Crystal; Space group; Functional; Refractive index extrapolated to infinite wavelength; Clamped-ion dielectric permittivity ε(∞); Refractive index at 589 nm; Birefringence in the long-wavelength limit; Birefringence (λ = 589 nm); Abbe no.
C8H16Mn3N6O16; P-1; r2SCAN+U+rVV10 shifted to the HSE06 gap; 1.65; 2.72; 1.67; 0.280; 0.299; 35